Computed values

Cu2ZnO4 in R3m; r²SCAN; mean phonon frequency ⟨ω⟩ for Cu atoms: 238 cm-1; mean phonon frequency ⟨ω⟩ for Zn atoms: 194 cm-1; mean phonon frequency ⟨ω⟩ for O atoms: 420 cm-1
Ag2CdGeTe2Se2 in Fmm2; r²SCAN+rVV10; mean phonon frequency ⟨ω⟩ for Ag atoms: 78 cm-1; mean phonon frequency ⟨ω⟩ for Cd atoms: 88 cm-1; mean phonon frequency ⟨ω⟩ for Ge atoms: 183 cm-1; mean phonon frequency ⟨ω⟩ for Te atoms: 110 cm-1; mean phonon frequency ⟨ω⟩ for Se atoms: 144 cm-1
Sc2Mo3O12 in Pbcn; r²SCAN; mean phonon frequency ⟨ω⟩ for Sc atoms: 271 cm-1; mean phonon frequency ⟨ω⟩ for Mo atoms: 304 cm-1; mean phonon frequency ⟨ω⟩ for O atoms: 424 cm-1
monoclinic SrIrCl6 in C2/c, monoclinic; r²SCAN+rVV10; mean phonon frequency ⟨ω⟩ for Sr atoms: 89 cm-1; mean phonon frequency ⟨ω⟩ for Ir atoms: 145 cm-1; mean phonon frequency ⟨ω⟩ for Cl atoms: 196 cm-1
trigonal YScIrO6 in P-31c, trigonal; r²SCAN; mean phonon frequency ⟨ω⟩ for Y atoms: 160 cm-1; mean phonon frequency ⟨ω⟩ for Sc atoms: 265 cm-1; mean phonon frequency ⟨ω⟩ for Ir atoms: 200 cm-1; mean phonon frequency ⟨ω⟩ for O atoms: 438 cm-1
Ba4CaTe5 in R-3m; r²SCAN+rVV10; mean phonon frequency ⟨ω⟩ for Ba atoms: 84 cm-1; mean phonon frequency ⟨ω⟩ for Ca atoms: 139 cm-1; mean phonon frequency ⟨ω⟩ for Te atoms: 84 cm-1
monoclinic Cu2CdSnTe3Se in Cm, monoclinic; r²SCAN+rVV10; ⟨ωph⟩: 120 cm-1; equivalent Debye temperature for the first phonon frequency moment: 230 K; largest gap in the vibrational density of states (VDOS): 14 cm-1; vibrational zero-point energy: 22.3 meV/atom; cV(298 K): 0.235 J/(g K)
half-Heusler ScPtBi; r²SCAN; ⟨ωph⟩: 137 cm-1; equivalent Debye temperature for the first phonon frequency moment: 263 K; largest gap in the vibrational density of states (VDOS): 55 cm-1; vibrational zero-point energy: 25.5 meV/atom; cV(298 K): 0.160 J/(g K)
orthorhombic La2Al2GeS8 in Cmc21, orthorhombic; r²SCAN; mean phonon frequency ⟨ω⟩ for La atoms: 96 cm-1; mean phonon frequency ⟨ω⟩ for Al atoms: 342 cm-1; mean phonon frequency ⟨ω⟩ for Ge atoms: 209 cm-1; mean phonon frequency ⟨ω⟩ for S atoms: 241 cm-1
tetragonal La2SeSF2 in P4mm, tetragonal; r²SCAN; mean phonon frequency ⟨ω⟩ for La atoms: 119 cm-1; mean phonon frequency ⟨ω⟩ for Se atoms: 147 cm-1; mean phonon frequency ⟨ω⟩ for S atoms: 207 cm-1; mean phonon frequency ⟨ω⟩ for F atoms: 241 cm-1
orthorhombic gold(III) oxide in Fdd2, orthorhombic; r²SCAN; mean phonon frequency ⟨ω⟩ for Au atoms: 156 cm-1; mean phonon frequency ⟨ω⟩ for O atoms: 484 cm-1
cubic Sr2MnTiO6 in Fm-3m, cubic; r²SCAN+U; mean phonon frequency ⟨ω⟩ for Sr atoms: 137 cm-1; mean phonon frequency ⟨ω⟩ for Mn atoms: 340 cm-1; mean phonon frequency ⟨ω⟩ for Ti atoms: 308 cm-1; mean phonon frequency ⟨ω⟩ for O atoms: 407 cm-1
Bi12NbO20 in I23; r²SCAN; ⟨ωph⟩: 257 cm-1; equivalent Debye temperature for the first phonon frequency moment: 492 K; largest gap in the vibrational density of states (VDOS): 111 cm-1; vibrational zero-point energy: 47.7 meV/atom; cV(298 K): 0.239 J/(g K)
orthorhombic molybdenum pentoxide in Pmmn, orthorhombic; r²SCAN+U+rVV10; mean phonon frequency ⟨ω⟩ for Mo atoms: 270 cm-1; mean phonon frequency ⟨ω⟩ for O atoms: 450 cm-1
Rb2Se2O7 in C2/c; r²SCAN; mean phonon frequency ⟨ω⟩ for Rb atoms: 78 cm-1; mean phonon frequency ⟨ω⟩ for Se atoms: 316 cm-1; mean phonon frequency ⟨ω⟩ for O atoms: 423 cm-1
gamma-tantalum oxynitride; r²SCAN; mean phonon frequency ⟨ω⟩ for Ta atoms: 177 cm-1; mean phonon frequency ⟨ω⟩ for O atoms: 419 cm-1; mean phonon frequency ⟨ω⟩ for N atoms: 555 cm-1